[r²SCAN] Ni4Al (space group I4/m): magnetic moment = 1.56 μB/formula unit
[r²SCAN+U+rVV10] monoclinic Sr₄CuO₂(O₂)₃ (space group Cc): magnetic moment = 0.00 μB/formula unit
[r²SCAN+rVV10] orthorhombic Rb₅AsS₄Br₂ (space group Amm2): magnetic moment = 0.00 μB/formula unit
[r²SCAN] tetragonal Zr₂NbSi₂ (space group P4/mbm): magnetic moment = 0.00 μB/formula unit